First-principles data

Calculations on DyAsO4 (I4_1/amd) with r2SCAN (remark: 4f moments left out) yield a magnetic moment per formula unit of 0.00 μB.